Simulation summary

Q: What does PBEsol give for Zr2CoNi in Amm2?
A: The density of states within about 0.2 eV of the Fermi level is 0.833 states/eV per atom and the mean Fermi velocity is 3.080 10⁵ m/s.

Q: What does r2SCAN+rVV10 give for Cd2ZnTe2Se in P3m1?
A: The density is 5.71 g/cm³, the energy above competing phases is 37 meV/atom and the cohesive energy is 2.59 eV/atom.

Task: estimate the r2SCAN+U result for Sc2VMoO6 in R3.
Answer: shear modulus 71.8 GPa, Young's modulus 192 GPa, Poisson ratio 0.34, density 4.86 g/cm³, hydrostatic bulk modulus 199 GPa and universal anisotropy index 0.17

Q: What does r²SCAN give for the (102) surface of ThCr2Si2-type LaCo2P2 in I4/mmm?
A: The work function is 3.95 eV.

Task: estimate the r²SCAN result for Li2La3Pb4 in C2/m.
Answer: resistivity times mean free path along worst axis 40.9 ×10⁻¹⁶ Ω m²

Q: What does r2SCAN+SOC give for electron carriers in TiAl3-type NbGa3 (remark: The undoped crystal's own electrons and holes change the coefficient by 10 μV/K or more up to 10²¹ per cm³ at 300 K, up to 10²¹ at 600 K and up to 10²¹ at 900 K, and the second set's often at heavier doping and lower temperature too. Those values, of which some even have their sign reversed, hang on the overlap, and on giving electrons and holes the same relaxation time. HSE06 gives these bands no gap)?
A: The Seebeck coefficient at 300 K (doping 1e+18 per cm³) is -4 μV/K, the Seebeck coefficient at 300 K (doping 1e+19 per cm³) is -4 μV/K, the Seebeck coefficient at 300 K (doping 1e+20 per cm³) is -5 μV/K and the Seebeck coefficient at 300 K (doping 1e+21 per cm³) is -2 μV/K.

Task: estimate the r²SCAN result for Pt12GaSn3 in P4/mmm.
Answer: mean interband ε2 from 800 to 2500 nm 22

Task: estimate the r²SCAN result for the (100) surface of KPdH in Cmcm (5.4 Å film).
Answer: surface electron affinity 1.67 eV

Q: What does r²SCAN give for Sc3GaAlN5 in I4mm?
A: The lowest optical phonon at the zone centre (negative if imaginary) is 55.33 cm⁻¹.

Task: estimate the r2SCAN+U result for KCeCu2Cl8 in P-1.
Answer: distance to the next valence band of its spin 0.30 eV

Q: What does r²SCAN give for Co2Pd3Pt in C2/m?
A: The states at Fermi level with spin-orbit coupling is 0.78 per eV per atom.

Q: What does r2SCAN shifted to the HSE06 gap give for Na2Tl2MnO6 in C2/m?
A: The refractive index at 589 nm (nearly perpendicular to the ab plane) is 2.08, the refractive index at 589 nm (at 3° from a) is 2.47 and the refractive index at 589 nm (along b) is 2.51.